According to r2SCAN, Al3Co2Sr in Cmcm has a shortest Co–Al bond length of 2.45 angstrom and a shortest Sr–Al bond length of 3.25 angstrom. According to r2SCAN, Pt2AuSi4 in R-3m has a shortest Pt–Si bond length of 2.42 angstrom and a shortest Pt–Au bond length of 2.68 angstrom. At the r2SCAN+rVV10 level, Al2SbAs in P-4m2 shows a shortest Al–As bond length of 2.50 angstrom and a shortest Al–Sb bond length of 2.63 angstrom. At the r2SCAN+rVV10 level, MnCuRb2S4 in Fddd shows a shortest Mn–S bond length of 2.14 angstrom, a shortest Cu–S bond length of 2.27 angstrom and a shortest Rb–S bond length of 3.35 angstrom. At the r2SCAN level, titanium monoarsenide (TiAs) in P63/mmc shows a shortest Ti–As bond length of 2.53 angstrom. According to r2SCAN+rVV10, RbCl3 in Pnma has a minimum Cl–Cl interatomic distance of 2.19 angstrom and a shortest Rb–Cl bond length of 3.20 angstrom. At the r2SCAN level, ZrPd2 in I4/mmm shows a shortest Zr–Pd bond length of 2.81 angstrom. At the r2SCAN level, CoCrV4 in P4/mmm shows a shortest V–Cr bond length of 2.51 angstrom and a shortest V–Co bond length of 2.52 angstrom. According to r2SCAN, Rb2Na4P6O18·6H2O in P-1 has a shortest H–O bond length of 0.97 angstrom, a shortest P–O bond length of 1.48 angstrom, a shortest Na–O bond length of 2.31 angstrom and a shortest Rb–O bond length of 2.94 angstrom. At the r2SCAN level, AuMg2BaGe in I4mm shows a shortest Au–Ge bond length of 2.73 angstrom, a shortest Mg–Ge bond length of 2.78 angstrom and a shortest Ba–Ge bond length of 3.49 angstrom. According to r2SCAN, Pd3Mg9Ba in C2/m has a shortest Mg–Pd bond length of 2.80 angstrom and a shortest Ba–Mg bond length of 3.45 angstrom. According to r2SCAN, W2GdTlO8 in C2/c has a shortest W–O bond length of 1.78 angstrom, a shortest Gd–O bond length of 2.32 angstrom and a shortest Tl–O bond length of 2.81 angstrom.